We ran rSCAN on orthorhombic TaVFe2P2 in Pmn21, #31 (remark: doubtful: it includes the strain energy of another functional's geometry) and found that its mixing energy relative to VFeP and TaFeP in the Pnma structure is 6.425 meV atom⁻¹.